Bi2O2Te (bismuth oxytelluride) [I4/mmm] / PET-OMat-S (machine-learned potential) / unit cell volume: 207.8 Å³ / number of formula units Z: 2